Simulation summary

crystal, space group, system, functional, remark, result
Al2Cu2TeSe3, C2, "N_Se, Wyckoff 2b, (x, y, z) = (0, 0.76, 0.5)", DD-RSH-CAM, -, acceptor level (0/-1) above Ev 0.08 eV; acceptor level (0/-1) below Ec 2.62 eV
Pt6MnSc, P4/mmm, -, r²SCAN, -, bulk elastic modulus 222 GPa
Ga3PtRu2Sc3, P-62m, -, r²SCAN, -, occupation n_3d per Sc atom 1.8; DOS-weighted average of E − EF over occupied Sc 3d states -2.16 eV; occupation n_4d per Ru atom 7.6; DOS-weighted average of E − EF over occupied Ru 4d states -2.08 eV; occupation n_5d per Pt atom 8.9; DOS-weighted average of E − EF over occupied Pt 5d states -3.90 eV
Ga3Ni4Ti, I4/mmm, -, r²SCAN, -, volume 12.2 Å³/atom
Mo2N3, Cm, -, r²SCAN, -, minimum Mo–N interatomic distance 1.97 Å
PdMgAg2F6, C2/m, -, r²SCAN, -, principal EFG component Vzz at the Ag site -6.29 ×10²¹ V/m²; asymmetry parameter η of the Ag EFG tensor 0.66; principal EFG component Vzz at the Mg site -1.83 ×10²¹ V/m²; asymmetry parameter η of the Mg EFG tensor 0.05; magnitude of the Mg quadrupole coupling constant 8.82 MHz; Mg NQR frequency ν_NQR (highest line) 2.65 MHz
Bi2Se3, R-3m, Ta_Bi, a hydrogen-like model (on r2SCAN+rVV10's band mass), a hydrogen-like estimate, EC − ED (HSE06) 0.00 eV; deepest defect level from the nearest band edge (HSE06) 0.00 eV
GaAuS2, Cc, -, TPSSh, -, calculated band gap 1.98 eV
Nb6ZrK2Cl18, R-3, -, r²SCAN, -, absolute difference between majority- and minority-spin VBM energies 1.11 eV; energy separation between the spin-up and spin-down conduction band minima 0.08 eV
C13H10Cl2O3S, P-1, -, r2SCAN+rVV10, -, bulk modulus 11.3 GPa
CoCuTe4, C2/m, -, r²SCAN, -, interband contribution to ε2 at 3 eV 11; interband contribution to ε2 at 5 eV 5.7
Y4Fe2InGe4, C2/m, -, r²SCAN, -, "normalized volume derivative of the magnetic moment, (V/M)(dM/dV) 0.61; bulk modulus 85.5 GPa"
Cu3NaO2, Ibam, -, r²SCAN, -, volume 12.7 Å³/atom
Cu4Pt3, Imm2, -, r²SCAN, -, NN Cu–Cu separation 2.49 Å; minimum Pt–Cu interatomic distance 2.55 Å
Ga2CuMg2, C2/m, -, r²SCAN, -, interband contribution to ε2 at 0.5 eV 80; interband contribution to ε2 at 0.75 eV 58; interband contribution to ε2 at 1 eV 33; interband contribution to ε2 at 1.25 eV 25; interband contribution to ε2 at 1.5 eV 20; interband contribution to ε2 at 2 eV 18
Cs2GeCl5Br, I4mm, -, mBEEF, doubtful, hole effective mass (harmonic mean over directions) 1.980 m_e